{"formula": "fluorite-type copper dialuminide", "sg": "Fm-3m, No. 225", "xc": "phonons alone in PBEsol, at 300 K", "mean free path of electrons at 300 K [nm]": 24.5}